First-principles data

Formula  Case  Functional  Trap level E$_t$ − E$_v$ (0/-) [eV]  Trap depth E$_c$ − E$_t$ (0/-) [eV]
kesterite Ag$_2$SnTe$_4$Zn  Ag$_\text{Zn}$ center  r²SCAN+rVV10 with HSE06 band edges  0.09  0.79